DFT results

tetragonal EuNi2As2 in I4/mmm, No. 139; r²SCAN; minimum Ni–As interatomic distance 2.35 Å; minimum Eu–As interatomic distance 3.19 Å
Sr4HfP4 in P-43n; r²SCAN+rVV10; G-modulus 25.0 GPa; E 64.4 GPa; Poisson's ratio ν 0.29; crystal density 4.19 g/cm³; hydrostatic bulk modulus 50.5 GPa; A^U 0.00
orthorhombic Rb2LiAsO4 in Cmc2_1, No. 36, negative charge carriers (e⁻); HSE06+SOC; maximum PF/τ at 300 K 2.8 ×10¹⁰ W/(m K² s); maximum PF/τ at 600 K 7.7 ×10¹⁰ W/(m K² s); maximum PF/τ at 900 K 14 ×10¹⁰ W/(m K² s)
orthorhombic LaAlO3 in Imma, No. 74; r²SCAN; crystal density 6.51 g/cm³ [experiment: LaAlO3 (pseudocubic perovskite, R-3c): density = 6.51 g/cm³ (single crystal, 298 K)]
orthorhombic NaH2PO4·H2O in Pna2_1, No. 33; r²SCAN; maximum longitudinal piezoelectric coefficient e33* 0.17 C/m²; maximum longitudinal piezoelectric strain constant 3.9 pC/N; max. piezo charge constant d (shear mode) 3.9 pC/N; magnitude of the hydrostatic piezoelectric coefficient dh 3.3 pC/N; maximum longitudinal piezoelectric voltage coefficient g33* 77.7 mV m/N; largest electromechanical coupling k_t² 1.3 %
tetragonal RbLi2SeCl in I4mm, No. 107; r²SCAN+rVV10; distance to the convex hull 62 meV atom⁻¹; cohesive energy (E_coh) 3.32 eV atom⁻¹; crystal density 3.02 g/cm³
wurtzite CdTe, point defect V_Te; DD-RSH-CAM; ε(2+/0) − Ev 1.11 eV; Ec − ε(2+/0) 0.91 eV
monolayer PbI2 on Al(111); r²SCAN+rVV10; work of separation without relaxation 0.242 J/m2; out-of-plane spacing between the 2D layer and the electrode 3.651 Å; contact work function 4.168 eV; vacuum level change (sheet-covered minus bare surface) -0.099 eV
triclinic BaAl2(P2O7)2 in P-1, No. 2, point defect Ti_Al; r²SCAN with HSE06 band edges; ε(+/0) − Ev 3.95 eV; Ec − ε(+/0) 3.52 eV; ε(0/-) − Ev 6.38 eV; Ec − ε(0/-) 1.10 eV; ε(-/2-) − Ev 7.13 eV
tetragonal Ca2Cu4InGa3 in P-4m2, No. 115; r²SCAN; ρλ figure of merit along the worst transport axis 24.6 ×10⁻¹⁶ Ω m²
RhCu3Al6 in P3m1, (11-20) surface, 4.1 Å film; r²SCAN+D3(BJ); work function φ 4.72 eV
tetragonal Pt5AuSi in P4/mmm, No. 123; r²SCAN; free-carrier plasma frequency 6.46 eV; root mean square (RMS) electron velocity on the Fermi surface 6.13 ×10⁵ m/s; electrical resistivity times electron MFP 8.19 ×10⁻¹⁶ Ω m²; ħω_p,min 5.44 eV; largest principal plasma frequency 6.92 eV; ρ0λ along the best axis 7.48 ×10⁻¹⁶ Ω m²
ZrGe3 in Cmcm; r²SCAN; Ge–Ge nearest-neighbor distance 2.46 Å; minimum Zr–Ge interatomic distance 2.82 Å
monoclinic Ge7Si9 in Pm, No. 6, p-type transport; HSE06+SOC; largest ratio of power factor to scattering time at 300 K with a thermopower of at least 100 μV/K in magnitude 7.8 ×10¹⁰ W/(m K² s)
chalcopyrite ZnGeAs2 in I-42d; r²SCAN; DOS effective mass md* of the conduction band 0.046 m₀; 300 K effective density of conduction-band states NC 2.5e+17 per cm³; energy distance from the lowest conduction band to the next 0.81 eV; hole effective mass 0.30 m₀; effective hole mass for density of states calculations 0.43 m₀; VB effective density of states at 300 K 7e+18 per cm³ [experiment: hole mass = 0.4 m_e (chalcopyrite)]
monoclinic CsCl4F in C2/m, No. 12; r²SCAN+rVV10 shifted to the HSE06 gap; computed offset of the absorption onset above the band gap 0.06 eV; threshold energy for direct absorption of 10 per micrometer 3.92 eV; α_direct at λ = 589 nm 0.00 per μm; maximum theoretical PV efficiency for a 0.5-micrometer-thick absorber (direct absorption only) 0.1 %
tetragonal Sc2TiPd in P4/mmm, No. 123; MACE-MPA-0 (machine-learned potential); modulus of rigidity (Hill average) 21.19 GPa; VRH-averaged elastic modulus E 58.41 GPa; C11 110.8 GPa; C12 58.97 GPa; C13 74.99 GPa; C33 83.03 GPa
hexagonal Nb2AuAl3(21-30) surface in P6_3/mmc, No. 194; r²SCAN; work function φ 4.33 eV
tetragonal Mg4MnPt5 in P4/mmm, No. 123; r²SCAN; atomic volume 15.3 Å3/atom
monoclinic AgMoO2(PO4) in P2_1/c, No. 14, point defect Ta_Mo, site 4e at 0.38 0.6 0.13, in the growth that favours it most; r²SCAN with HSE06 band edges; formation energy at the VBM for charge state 0 1.98 eV; formation energy at the VBM for charge state -1 3.28 eV
Ca3Au4Sn in R-3m, Pt substituting for Au (14-fold site), 1 in 16; r²SCAN; DOS near EF (about ±0.4 eV) 0.376 states/eV per atom
Y7Ru2Te2 in Imm2; r²SCAN; elastic modulus c44 31.4 GPa; elastic modulus c55 39.5 GPa; elastic modulus c66 40.0 GPa
tetragonal Fe2Sb in I4/mmm, No. 139; r²SCAN; Fermi-level DOS projected onto Fe 3d orbitals (per eV per Fe atom) 0.45; Fermi-level DOS projected onto Sb 5s orbitals (per eV per Sb atom) 0.028; Fermi-level DOS projected onto Sb 5p orbitals (per eV per Sb atom) 0.27
orthorhombic KSmF4 in Pnma, No. 62; r²SCAN; G-modulus 33.2 GPa; E 85.8 GPa; Poisson's ratio ν 0.29; crystal density 5.05 g/cm³; hydrostatic bulk modulus 67.8 GPa; A^U 0.29
Sn0.7In0.3O1.85 glass; r²SCAN+rVV10 (remark: a learned potential made the glass); mass per unit volume 6.598 g/cm³; E 122.315 GPa; average cation coordination number 5.758; mean bond length ⟨d⟩ 2.090 Å; E_form -1.746 eV atom⁻¹
monoclinic HgAl2Cl8 in C2/c, No. 15; r²SCAN+rVV10; energy offset between the first and second valence bands 0.00 eV
tetragonal GaSn2Bi in I-42d, No. 122; BEEF-vdW; formation energy from the elements 0.04 eV atom⁻¹
tetragonal Ni4Be8Si in I4/m, No. 87; r²SCAN; formation energy from the elements -0.34 eV atom⁻¹
C7H3Li2NO4 in C2/c; r²SCAN+rVV10; H 1s electron count per atom (filled states) 0.7; barycentre of the filled part of the H 1s band referenced to the valence band edge Ev -5.70 eV
hexagonal LaIrSi in P6_3/mmc, No. 194; r²SCAN; formation energy from the elements -1.02 eV atom⁻¹
CaMnRuP2 in I-4m2; r²SCAN; G-modulus 77.1 GPa; E 186 GPa; Poisson's ratio ν 0.20; crystal density 5.46 g/cm³; hydrostatic bulk modulus 102 GPa; A^U 0.23
monoclinic Ba6CuIn2N in C2/m, No. 12; r²SCAN; Fermi-level DOS projected onto Ba 5d orbitals (per eV per Ba atom) 0.43; Fermi-level DOS projected onto Cu 3d orbitals (per eV per Cu atom) 0.024; Fermi-level DOS projected onto In 5s orbitals (per eV per In atom) 0.018; Fermi-level DOS projected onto In 5p orbitals (per eV per In atom) 1.32; Fermi-level DOS projected onto N 2p orbitals (per eV per N atom) 0.071